Simulation summary

WRePt2 (P4/mmm, tetragonal) by DFT (PBE) → total magnetic moment 0.00 μB/formula unit
Hg3GeF6 (R-3m, rhombohedral) by r2SCAN meta-GGA → total magnetic moment 0.00 μB/formula unit
PdRuMoO6 (P1, triclinic) by r2SCAN meta-GGA (remark: the magnetic order is undecided) → total magnetic moment 0.54 μB/formula unit
Li3V5O10 (P-1, triclinic) by r²SCAN+U → total magnetic moment 0.00 μB/formula unit
Ag2Au2In (C2/m, monoclinic) by r2SCAN meta-GGA → total magnetic moment 0.00 μB/formula unit
Al2PI2Cl (I-42d, tetragonal) by r2SCAN meta-GGA → total magnetic moment 0.00 μB/formula unit
Li4Rh (I4/m) by DFT (PBEsol) → total magnetic moment 0.00 μB/formula unit
Hf3Zn3N (Fd-3m) by r2SCAN meta-GGA → total magnetic moment 0.00 μB/formula unit
Fe2AlO4 spinel (Fd-3m, cubic) by r2SCAN meta-GGA → total magnetic moment 9.00 μB/formula unit
ZrPd2Cu (I4/mmm, tetragonal) by r2SCAN meta-GGA → total magnetic moment 0.00 μB/formula unit
SrIr2Al5 (Immm, orthorhombic) by r2SCAN meta-GGA → total magnetic moment 0.00 μB/formula unit
cubic thallium sesquioxide by r²SCAN+rVV10 → total magnetic moment 0.00 μB/formula unit
Ba3B2V3O12 (P-62m, hexagonal) by r2SCAN meta-GGA (remark: another spin order may be lower) → total magnetic moment 2.98 μB/formula unit
MoCrCo2 (P4/mmm) by r2SCAN meta-GGA → total magnetic moment 1.1 μB/formula unit
YCrF6 (R-3, rhombohedral) by HLE17 (remark: other calculations of this phase find no net moment) → total magnetic moment 3.00 μB/formula unit
HfTiNbTc (F-43m) by DFT (PBEsol) → total magnetic moment 0.00 μB/formula unit
Gd4GaSbS9 (Aea2) by r2SCAN meta-GGA → total magnetic moment 0.00 μB/formula unit
Cs5Ce2Cl12 (C2/m) by r²SCAN+U → total magnetic moment 1.00 μB/formula unit
hexagonal Sc3In by r2SCAN meta-GGA → total magnetic moment 1.87 μB/formula unit
RhTiCl7 (Pnnn, orthorhombic) by r²SCAN+U → total magnetic moment 0.00 μB/formula unit
Zr2Te2I (P-3m1, trigonal) by r²SCAN+D4 → total magnetic moment 0.00 μB/formula unit
YPtGe3 (Cmmm, orthorhombic) by r2SCAN meta-GGA → total magnetic moment 0.00 μB/formula unit
SrPt3Al2 (P6/mmm, hexagonal) by DFT (PBEsol) → total magnetic moment 0.00 μB/formula unit
Na11TlRh6F36 (P3, trigonal) by r2SCAN meta-GGA (remark: the magnetic order is undecided) → total magnetic moment 2.00 μB/formula unit
Tl2NiCoCl6 (P4/mmm, tetragonal) by r²SCAN+U → total magnetic moment 0.00 μB/formula unit
PtIn (Pm-3m, cubic) by r2SCAN meta-GGA → total magnetic moment 0.00 μB/formula unit
CdAlSbTe (R3m, rhombohedral) by HSEsol → total magnetic moment 0.00 μB/formula unit
ZrFeAuIn (P4mm) by DFT (PBE) (remark: another spin order may be lower) → total magnetic moment 1.33 μB/formula unit
HfMnAu4 (C2/m, monoclinic) by r2SCAN meta-GGA → total magnetic moment 4.43 μB/formula unit
Co6Ge2Si (P-62m) by r²SCAN+rVV10 (remark: another spin order may be lower) → total magnetic moment 6.96 μB/formula unit
NiPtBr6 (R-3, rhombohedral) by PBEsol+SOC (remark: not the ground state) → total magnetic moment 1.97 μB/formula unit
Mn2Fe3Pt3 (R3m, rhombohedral) by DFT (PBEsol) → total magnetic moment 0.00 μB/formula unit